Computed values

Task: estimate the r²SCAN result for Ti4C3N [Cmmm].
Answer: magnetization M 0.0 μB/atom

Task: estimate the r²SCAN result for Ni3Tl2Se2 [R-3m] (remark: the magnetic order is undecided).
Answer: magnetization M 0.0 μB/atom

Q: What does r²SCAN give for Ag2 Al1 Cu1 Li2 [I4/mmm]?
A: The magnetization M is 0.0 μB/atom.

Task: estimate the r2SCAN+rVV10 result for Ba1 Ca2 [P$\bar{3}$m1] (remark: the magnetic order is undecided).
Answer: magnetization M 0.1 μB/atom

Q: What does r²SCAN give for ZrTi2Si6 [Cmcm]?
A: The magnetization M is 0.0 μB/atom.

Q: What does r2SCAN+D4 give for zircon-type scandium orthoarsenate [I4$_1$/amd]?
A: The magnetization M is 0.0 μB/atom.

Task: estimate the r2SCAN+U result for Ni2SiO4 [Pnma].
Answer: magnetization M 0.0 μB/atom

Task: estimate the r2SCAN+U result for Cl6 Co1 Pd1 Tl2 [Fm$\bar{3}$m].
Answer: magnetization M 0.1 μB/atom